Compound & Symmetry & Method & Remark & Total magnetic moment [μB/formula unit] \\
\hline
MnRu$_{2}$Sb & P4/mmm & r²SCAN & other calculations of this phase find no net moment & 3.97 \\
Th3Si2S & Immm & r²SCAN & - & 0.00 \\